crystal & symmetry & functional & remark & result \\
\hline
LiHTe & Ama2 & r2SCAN+D4 & - & cell volume (Z = 4) 276.3 Å³ \\
AlIn6As6Sb & R3m & SOGGA & - & cell volume (hexagonal axes, 42 atoms) 1178 Å³ \\
Na7CN2 & C2/m & r²SCAN & - & cell volume 2952 Å³; number of atoms in the cell 120 \\
Ti2ZrHfSi4 & Pm & vdW-DF & - & cell volume 134.3 Å³; number of formula units Z 1; volume per atom 16.79 Å³ \\
Mo3Ta & Immm & PET-OMat-S (machine-learned potential) & - & cell volume (8 atoms) 130.6 Å³ \\
La2Mg2Sb2N & I4/mmm & r²SCAN & - & cell volume 338.3 Å³; number of formula units Z 2 \\
Pb2Sn2SSe3 & R3m & MACE-MPA-0 (machine-learned potential) & - & cell volume (hexagonal axes) 677.5 Å³; number of formula units Z 3 \\
Mg7P3 & P6_3mc & PET-OMat-S (machine-learned potential) & - & cell volume (Z = 2) 396.1 Å³ \\
Y5Ge3 & P6_3/mcm & GGA-PBE & - & cell volume (16 atoms) 404.3 Å³ \\
Tl2PrBiS4 & P2/m & r2SCAN+rVV10 & - & cell volume 219.7 Å³; number of formula units Z 1 \\
Cd2MgO3 & Cm & GGA-PBEsol & - & cell volume 175.8 Å³; number of formula units Z 2 \\
Co2PdPt2Mn & P4mm & r2SCAN+rVV10 & doubtful & cell volume (Z = 1) 81.56 Å³; volume per atom 13.59 Å³ \\
CrB-type niobium monoboride & Cmcm & r²SCAN & - & cell volume (8 atoms) 91.34 Å³ \\
La2ScAg3 & P4/mmm & WC & - & cell volume 142.4 Å³; number of atoms in the cell 6 \\
Y2ScFe6Os3B6 & C222 & r²SCAN & - & cell volume (36 atoms) 427.3 Å³; volume per atom 11.87 Å³ \\
GaInPAs & Pmm2 & GGA-PBEsol & - & cell volume 191.4 Å³; number of formula units Z 2 \\